DFT results

quartz-type BAsO₄ [P3₁21], Cl-on-O substitution (Cl_O), 6c site (0.13, 0.72, 0.29) / DFT-HSE06 / transition level above valence band (+1/-1): 4.09 eV / transition level below conduction band (+1/-1): 2.48 eV